Cs3Ce2BiTe6 (C2/m) was studied in r2SCAN+rVV10, where its mean Bader basin volume (Cs) equals 40.9 Å³, its mean Bader basin volume (Ce) equals 23.3 Å³, its mean Bader basin volume (Bi) equals 27.1 Å³ and its mean Bader basin volume (Te) equals 50.3 Å³.
CsCeSeF2 (Cmcm) was studied in r2SCAN+rVV10, where its mean Bader basin volume (Cs) equals 35.9 Å³, its mean Bader basin volume (Ce) equals 20.4 Å³, its mean Bader basin volume (Se) equals 39.8 Å³ and its mean Bader basin volume (F) equals 17.6 Å³.
PdS2O7 (palladium(II) disulfate) (P2_1/c) was studied in r²SCAN, where its mean Bader basin volume (Pd) equals 14.7 Å³, its mean Bader basin volume (S) equals 3.7 Å³ and its mean Bader basin volume (O) equals 15.3 Å³.
Within r2SCAN+rVV10, CsFeZrSe3 (P2_1/m) is found to have a mean Bader basin volume (Cs) of 36.3 Å³, a mean Bader basin volume (Fe) of 13.6 Å³, a mean Bader basin volume (Zr) of 13.8 Å³ and a mean Bader basin volume (Se) of 32.7 Å³.
Within r²SCAN, Ni14PtCu (Amm2) is found to have a mean Bader basin volume (Ni) of 10.7 Å³, a mean Bader basin volume (Pt) of 16.1 Å³ and a mean Bader basin volume (Cu) of 10.2 Å³.
Na3YU2Se6 (C2/m) was studied in r2SCAN+rVV10, where its mean Bader basin volume (Na) equals 9.6 Å³, its mean Bader basin volume (Y) equals 15.4 Å³, its mean Bader basin volume (U) equals 22.3 Å³ and its mean Bader basin volume (Se) equals 37.5 Å³.
Within r²SCAN, ScAgGe (Pnma) is found to have a mean Bader basin volume (Sc) of 11.9 Å³, a mean Bader basin volume (Ag) of 20.0 Å³ and a mean Bader basin volume (Ge) of 23.4 Å³.
Within r²SCAN, Bi2ZnS4 (C2/m) is found to have a mean Bader basin volume (Bi) of 23.1 Å³, a mean Bader basin volume (Zn) of 12.0 Å³ and a mean Bader basin volume (S) of 27.1 Å³.